Computed values

At the r2SCAN+U level, tetragonal VP2O6 in I-42d, #122 shows a unit cell volume of 531.0 Å³ and a number of atoms in the cell of 36. According to optB88-vdW+U, LaPt2Zn2 in P4/mmm has a unit cell volume of 99.89 Å³, a number of formula units Z of 1 and a volume per atom of 19.98 Å³.